Simulation summary

Within PET-MAD-S 1.6 (machine-learned potential), Mo2TiNb in Fm-3m, cubic is found to have a unit cell volume of 264.0 Å³, a number of formula units Z of 4 and a volume per atom of 16.50 Å³.

Within r2SCAN, Ga4N2PAs in P3m1, trigonal is found to have a unit cell volume of 129.3 Å³ and a number of formula units Z of 1.

Within PBEsol, SnZrPb2O6 in I4/m, tetragonal is found to have a unit cell volume (Z = 2) of 272.3 Å³.

Within r²SCAN+U, V4Pu3SrO16 in P-4m2, tetragonal is found to have a conventional cell volume of 344.4 Å³ and a number of formula units Z of 1.